DFT results

Q: What does r2SCAN+SOC give for negative charge carriers (e⁻) in tetragonal LaYCu2O2Se2 in P4mm?
A: The Seebeck coefficient S at T = 600 K and doping concentration 1e+18 cm⁻³ is -460 uV/K, the Seebeck coefficient S at T = 600 K and doping concentration 1e+19 cm⁻³ is -270 uV/K, the Seebeck coefficient S at T = 600 K and doping concentration 1e+20 cm⁻³ is -135 uV/K and the Seebeck coefficient S at T = 600 K and doping concentration 1e+21 cm⁻³ is -90 uV/K.

Q: What does r2SCAN+SOC give for p-type carriers in monoclinic In3AsTe3 in Cm (remark: The undoped crystal's own electrons and holes change the coefficient by 10 μV/K or more up to 10¹⁸ per cm³ at 300 K, up to 10¹⁹ at 600 K and up to 10²⁰ at 900 K, and the second set's often at heavier doping and lower temperature too. Those values, of which some even have their sign reversed, hang on the gap, and on giving electrons and holes the same relaxation time. r2SCAN usually makes a gap too narrow. HSE06 gives these bands a gap of 0.37 eV)?
A: The Seebeck coefficient S at T = 600 K and doping concentration 1e+18 cm⁻³ is -54 uV/K, the Seebeck coefficient S at T = 600 K and doping concentration 1e+19 cm⁻³ is 124 uV/K, the Seebeck coefficient S at T = 600 K and doping concentration 1e+20 cm⁻³ is 193 uV/K and the Seebeck coefficient S at T = 600 K and doping concentration 1e+21 cm⁻³ is 47 uV/K.

Task: estimate the HSE06+SOC result for p-type carriers in tetragonal BYNO in I4/m.
Answer: Seebeck coefficient S at T = 600 K and doping concentration 1e+18 cm⁻³ 827 uV/K, Seebeck coefficient S at T = 600 K and doping concentration 1e+19 cm⁻³ 629 uV/K, Seebeck coefficient S at T = 600 K and doping concentration 1e+20 cm⁻³ 431 uV/K and Seebeck coefficient S at T = 600 K and doping concentration 1e+21 cm⁻³ 233 uV/K

Task: estimate the HSE06+SOC result for negative charge carriers (e⁻) in tetragonal yttrium oxyfluoride in P4/nmm.
Answer: Seebeck coefficient S at T = 600 K and doping concentration 1e+18 cm⁻³ -506 uV/K, Seebeck coefficient S at T = 600 K and doping concentration 1e+19 cm⁻³ -310 uV/K and Seebeck coefficient S at T = 600 K and doping concentration 1e+20 cm⁻³ -133 uV/K

Task: estimate the HSE06+SOC result for p-type carriers in monoclinic InGa2AlO6 in C2/c.
Answer: Seebeck coefficient S at T = 600 K and doping concentration 1e+18 cm⁻³ 753 uV/K, Seebeck coefficient S at T = 600 K and doping concentration 1e+19 cm⁻³ 555 uV/K, Seebeck coefficient S at T = 600 K and doping concentration 1e+20 cm⁻³ 356 uV/K and Seebeck coefficient S at T = 600 K and doping concentration 1e+21 cm⁻³ 159 uV/K

Task: estimate the r2SCAN+SOC result for negative charge carriers (e⁻) in orthorhombic PNF2 in Cmc21.
Answer: Seebeck coefficient S at T = 600 K and doping concentration 1e+18 cm⁻³ -538 uV/K, Seebeck coefficient S at T = 600 K and doping concentration 1e+19 cm⁻³ -343 uV/K, Seebeck coefficient S at T = 600 K and doping concentration 1e+20 cm⁻³ -180 uV/K and Seebeck coefficient S at T = 600 K and doping concentration 1e+21 cm⁻³ -120 uV/K

Task: estimate the r2SCAN+SOC result for p-type carriers in triclinic selenium disulfide in P1.
Answer: Seebeck coefficient S at T = 600 K and doping concentration 1e+18 cm⁻³ 712 uV/K, Seebeck coefficient S at T = 600 K and doping concentration 1e+19 cm⁻³ 514 uV/K, Seebeck coefficient S at T = 600 K and doping concentration 1e+20 cm⁻³ 318 uV/K and Seebeck coefficient S at T = 600 K and doping concentration 1e+21 cm⁻³ 137 uV/K

Task: estimate the r2SCAN+SOC result for p-type carriers in rhombohedral Ba3YInS6 in R-3c.
Answer: Seebeck coefficient S at T = 600 K and doping concentration 1e+18 cm⁻³ 760 uV/K, Seebeck coefficient S at T = 600 K and doping concentration 1e+19 cm⁻³ 562 uV/K, Seebeck coefficient S at T = 600 K and doping concentration 1e+20 cm⁻³ 365 uV/K and Seebeck coefficient S at T = 600 K and doping concentration 1e+21 cm⁻³ 174 uV/K

Task: estimate the r2SCAN+SOC result for p-type carriers in cubic Ba2HfSnO6 in Fm-3m.
Answer: Seebeck coefficient S at T = 600 K and doping concentration 1e+18 cm⁻³ 810 uV/K, Seebeck coefficient S at T = 600 K and doping concentration 1e+19 cm⁻³ 612 uV/K, Seebeck coefficient S at T = 600 K and doping concentration 1e+20 cm⁻³ 413 uV/K and Seebeck coefficient S at T = 600 K and doping concentration 1e+21 cm⁻³ 216 uV/K

Task: estimate the HSE06+SOC result for p-type carriers in half-Heusler LaPdBi.
Answer: Seebeck coefficient S at T = 600 K and doping concentration 1e+18 cm⁻³ 47 uV/K, Seebeck coefficient S at T = 600 K and doping concentration 1e+19 cm⁻³ 164 uV/K and Seebeck coefficient S at T = 600 K and doping concentration 1e+20 cm⁻³ 102 uV/K

Task: estimate the r2SCAN+SOC result for negative charge carriers (e⁻) in monoclinic Ba(C2H2O4)(C2O4)·2H2O in C2/c (remark: The electrons are so heavy that they may hop rather than move in bands, which the calculation assumes).
Answer: Seebeck coefficient S at T = 600 K and doping concentration 1e+18 cm⁻³ -790 uV/K, Seebeck coefficient S at T = 600 K and doping concentration 1e+19 cm⁻³ -591 uV/K, Seebeck coefficient S at T = 600 K and doping concentration 1e+20 cm⁻³ -392 uV/K and Seebeck coefficient S at T = 600 K and doping concentration 1e+21 cm⁻³ -186 uV/K

Task: estimate the r2SCAN+SOC result for holes in CaCuScTe3 in P21/m (remark: The undoped crystal's own electrons and holes change the coefficient by 10 μV/K or more up to 10¹⁹ per cm³ at 600 K and up to 10²⁰ at 900 K, and the second set's often at heavier doping and lower temperature too. Those values, of which some even have their sign reversed, hang on the gap, and on giving electrons and holes the same relaxation time. r2SCAN usually makes a gap too narrow. HSE06 gives these bands a gap of 0.70 eV).
Answer: Seebeck coefficient S at T = 600 K and doping concentration 1e+18 cm⁻³ 40 uV/K, Seebeck coefficient S at T = 600 K and doping concentration 1e+19 cm⁻³ 252 uV/K, Seebeck coefficient S at T = 600 K and doping concentration 1e+20 cm⁻³ 168 uV/K and Seebeck coefficient S at T = 600 K and doping concentration 1e+21 cm⁻³ 52 uV/K

Task: estimate the HSE06+SOC result for negative charge carriers (e⁻) in triclinic C6H8AgIN2 in P-1.
Answer: Seebeck coefficient S at T = 600 K and doping concentration 1e+18 cm⁻³ -677 uV/K, Seebeck coefficient S at T = 600 K and doping concentration 1e+19 cm⁻³ -478 uV/K, Seebeck coefficient S at T = 600 K and doping concentration 1e+20 cm⁻³ -281 uV/K and Seebeck coefficient S at T = 600 K and doping concentration 1e+21 cm⁻³ -94 uV/K

Task: estimate the r2SCAN+SOC result for negative charge carriers (e⁻) in rhombohedral TlTmS2 in R-3m.
Answer: Seebeck coefficient S at T = 600 K and doping concentration 1e+18 cm⁻³ -676 uV/K, Seebeck coefficient S at T = 600 K and doping concentration 1e+19 cm⁻³ -478 uV/K, Seebeck coefficient S at T = 600 K and doping concentration 1e+20 cm⁻³ -283 uV/K and Seebeck coefficient S at T = 600 K and doping concentration 1e+21 cm⁻³ -109 uV/K

Task: estimate the HSE06+SOC result for negative charge carriers (e⁻) in orthorhombic potassium yttrium pentafluoride in Pnma.
Answer: Seebeck coefficient S at T = 600 K and doping concentration 1e+18 cm⁻³ -503 uV/K, Seebeck coefficient S at T = 600 K and doping concentration 1e+19 cm⁻³ -307 uV/K and Seebeck coefficient S at T = 600 K and doping concentration 1e+20 cm⁻³ -132 uV/K

Task: estimate the HSE06+SOC result for p-type carriers in rhombohedral barium magnesium carbonate in R-3c.
Answer: Seebeck coefficient S at T = 600 K and doping concentration 1e+18 cm⁻³ 716 uV/K, Seebeck coefficient S at T = 600 K and doping concentration 1e+19 cm⁻³ 518 uV/K, Seebeck coefficient S at T = 600 K and doping concentration 1e+20 cm⁻³ 322 uV/K and Seebeck coefficient S at T = 600 K and doping concentration 1e+21 cm⁻³ 144 uV/K

Q: What does HSE06 hybrid DFT give for holes in Bi7Ta3O18 in C2/m?
A: The Seebeck coefficient S at T = 600 K and doping concentration 1e+18 cm⁻³ is 658 uV/K, the Seebeck coefficient S at T = 600 K and doping concentration 1e+19 cm⁻³ is 459 uV/K, the Seebeck coefficient S at T = 600 K and doping concentration 1e+20 cm⁻³ is 261 uV/K and the Seebeck coefficient S at T = 600 K and doping concentration 1e+21 cm⁻³ is 73 uV/K.

Q: What does r2SCAN+SOC give for electrons in Ba2CaSnS4 in P2/m?
A: The Seebeck coefficient S at T = 600 K and doping concentration 1e+18 cm⁻³ is -599 uV/K, the Seebeck coefficient S at T = 600 K and doping concentration 1e+19 cm⁻³ is -402 uV/K, the Seebeck coefficient S at T = 600 K and doping concentration 1e+20 cm⁻³ is -214 uV/K and the Seebeck coefficient S at T = 600 K and doping concentration 1e+21 cm⁻³ is -73 uV/K.

Task: estimate the HSE06+SOC result for negative charge carriers (e⁻) in orthorhombic AgB3O5 in Pna21.
Answer: Seebeck coefficient S at T = 600 K and doping concentration 1e+18 cm⁻³ -577 uV/K, Seebeck coefficient S at T = 600 K and doping concentration 1e+19 cm⁻³ -380 uV/K, Seebeck coefficient S at T = 600 K and doping concentration 1e+20 cm⁻³ -192 uV/K and Seebeck coefficient S at T = 600 K and doping concentration 1e+21 cm⁻³ -62 uV/K

Q: What does r2SCAN+SOC give for p-type carriers in tetragonal LaAgSb2 in P4/nmm (remark: The undoped crystal's own electrons and holes change the coefficient by 10 μV/K or more up to 10²¹ per cm³ at 300 K, up to 10²¹ at 600 K and up to 10²¹ at 900 K, and the second set's often at heavier doping and lower temperature too. Those values, of which some even have their sign reversed, hang on the overlap, and on giving electrons and holes the same relaxation time. r2SCAN can close a real gap)?
A: The Seebeck coefficient S at T = 600 K and doping concentration 1e+21 cm⁻³ is -38 uV/K.

Q: What does r2SCAN+SOC give for negative charge carriers (e⁻) in orthorhombic TlCuHfSe3 in Cmcm (remark: The undoped crystal's own electrons and holes change the coefficient by 10 μV/K or more up to 10¹⁸ per cm³ at 600 K and up to 10¹⁹ at 900 K, and the second set's often at heavier doping and lower temperature too. Those values hang on the gap, and on giving electrons and holes the same relaxation time. r2SCAN usually makes a gap too narrow. HSE06 gives these bands a gap of 1.19 eV)?
A: The Seebeck coefficient S at T = 600 K and doping concentration 1e+18 cm⁻³ is -642 uV/K, the Seebeck coefficient S at T = 600 K and doping concentration 1e+19 cm⁻³ is -491 uV/K, the Seebeck coefficient S at T = 600 K and doping concentration 1e+20 cm⁻³ is -297 uV/K and the Seebeck coefficient S at T = 600 K and doping concentration 1e+21 cm⁻³ is -110 uV/K.

Q: What does HSE06+SOC give for negative charge carriers (e⁻) in monoclinic Cu2SiS3 in Cc?
A: The Seebeck coefficient S at T = 600 K and doping concentration 1e+18 cm⁻³ is -548 uV/K, the Seebeck coefficient S at T = 600 K and doping concentration 1e+19 cm⁻³ is -360 uV/K, the Seebeck coefficient S at T = 600 K and doping concentration 1e+20 cm⁻³ is -221 uV/K and the Seebeck coefficient S at T = 600 K and doping concentration 1e+21 cm⁻³ is -121 uV/K.

Task: estimate the r2SCAN+SOC result for negative charge carriers (e⁻) in half-Heusler ErNiSb in F-43m (remark: The undoped crystal's own electrons and holes change the coefficient by 10 μV/K or more up to 10¹⁹ per cm³ at 600 K and up to 10²⁰ at 900 K, and the second set's often at heavier doping and lower temperature too. Those values, of which some even have their sign reversed, hang on the gap, and on giving electrons and holes the same relaxation time. In the DFT code and without spin-orbit coupling, HSE06 gives these bands a gap of 0.42 eV).
Answer: Seebeck coefficient S at T = 600 K and doping concentration 1e+18 cm⁻³ 0 uV/K, Seebeck coefficient S at T = 600 K and doping concentration 1e+19 cm⁻³ -341 uV/K, Seebeck coefficient S at T = 600 K and doping concentration 1e+20 cm⁻³ -290 uV/K and Seebeck coefficient S at T = 600 K and doping concentration 1e+21 cm⁻³ -110 uV/K

Q: What does HSE06+SOC give for negative charge carriers (e⁻) in tetragonal magnesium metastannate in I4/mcm?
A: The Seebeck coefficient S at T = 600 K and doping concentration 1e+18 cm⁻³ is -413 uV/K, the Seebeck coefficient S at T = 600 K and doping concentration 1e+19 cm⁻³ is -222 uV/K and the Seebeck coefficient S at T = 600 K and doping concentration 1e+20 cm⁻³ is -75 uV/K.

Task: estimate the r2SCAN+SOC result for p-type carriers in trigonal LaAlTeO6 in P-31c.
Answer: Seebeck coefficient S at T = 600 K and doping concentration 1e+18 cm⁻³ 835 uV/K, Seebeck coefficient S at T = 600 K and doping concentration 1e+19 cm⁻³ 636 uV/K, Seebeck coefficient S at T = 600 K and doping concentration 1e+20 cm⁻³ 438 uV/K and Seebeck coefficient S at T = 600 K and doping concentration 1e+21 cm⁻³ 241 uV/K

Q: What does HSE06+SOC give for p-type carriers in orthorhombic LaInS3 in Pnma?
A: The Seebeck coefficient S at T = 600 K and doping concentration 1e+18 cm⁻³ is 702 uV/K, the Seebeck coefficient S at T = 600 K and doping concentration 1e+19 cm⁻³ is 504 uV/K, the Seebeck coefficient S at T = 600 K and doping concentration 1e+20 cm⁻³ is 307 uV/K and the Seebeck coefficient S at T = 600 K and doping concentration 1e+21 cm⁻³ is 117 uV/K.

Q: What does r2SCAN+SOC give for holes in ThCl4 in I41/a?
A: The Seebeck coefficient S at T = 600 K and doping concentration 1e+18 cm⁻³ is 608 uV/K, the Seebeck coefficient S at T = 600 K and doping concentration 1e+19 cm⁻³ is 411 uV/K, the Seebeck coefficient S at T = 600 K and doping concentration 1e+20 cm⁻³ is 225 uV/K and the Seebeck coefficient S at T = 600 K and doping concentration 1e+21 cm⁻³ is 102 uV/K.

Q: What does r2SCAN+SOC give for negative charge carriers (e⁻) in monoclinic yttrium fluoroselenide in P21/m?
A: The Seebeck coefficient S at T = 600 K and doping concentration 1e+18 cm⁻³ is -676 uV/K, the Seebeck coefficient S at T = 600 K and doping concentration 1e+19 cm⁻³ is -478 uV/K, the Seebeck coefficient S at T = 600 K and doping concentration 1e+20 cm⁻³ is -281 uV/K and the Seebeck coefficient S at T = 600 K and doping concentration 1e+21 cm⁻³ is -95 uV/K.

Q: What does HSE06+SOC give for p-type carriers in orthorhombic cesium aluminum hydride (remark: The holes are so heavy that they may hop rather than move in bands, which the calculation assumes)?
A: The Seebeck coefficient S at T = 600 K and doping concentration 1e+18 cm⁻³ is 826 uV/K, the Seebeck coefficient S at T = 600 K and doping concentration 1e+19 cm⁻³ is 628 uV/K, the Seebeck coefficient S at T = 600 K and doping concentration 1e+20 cm⁻³ is 429 uV/K and the Seebeck coefficient S at T = 600 K and doping concentration 1e+21 cm⁻³ is 230 uV/K.

Q: What does r2SCAN+SOC give for p-type carriers in monoclinic Cu2InAlSe2S2 in C2 (remark: The undoped crystal's own electrons and holes change the coefficient by 10 μV/K or more up to 10¹⁸ per cm³ at 900 K, and the second set's often at heavier doping and lower temperature too. Those values hang on the gap, and on giving electrons and holes the same relaxation time. r2SCAN usually makes a gap too narrow. HSE06 gives these bands a gap of 1.71 eV)?
A: The Seebeck coefficient S at T = 600 K and doping concentration 1e+18 cm⁻³ is 742 uV/K, the Seebeck coefficient S at T = 600 K and doping concentration 1e+19 cm⁻³ is 544 uV/K, the Seebeck coefficient S at T = 600 K and doping concentration 1e+20 cm⁻³ is 348 uV/K and the Seebeck coefficient S at T = 600 K and doping concentration 1e+21 cm⁻³ is 167 uV/K.

Task: estimate the HSE06 hybrid DFT result for electrons in DyCuOSe in P4/nmm.
Answer: Seebeck coefficient S at T = 600 K and doping concentration 1e+18 cm⁻³ -413 uV/K, Seebeck coefficient S at T = 600 K and doping concentration 1e+19 cm⁻³ -223 uV/K and Seebeck coefficient S at T = 600 K and doping concentration 1e+20 cm⁻³ -81 uV/K

Q: What does HSE06+SOC give for electrons in TiRuIrIn in F-43m?
A: The Seebeck coefficient S at T = 600 K and doping concentration 1e+18 cm⁻³ is 48 uV/K, the Seebeck coefficient S at T = 600 K and doping concentration 1e+19 cm⁻³ is -78 uV/K, the Seebeck coefficient S at T = 600 K and doping concentration 1e+20 cm⁻³ is -314 uV/K and the Seebeck coefficient S at T = 600 K and doping concentration 1e+21 cm⁻³ is -146 uV/K.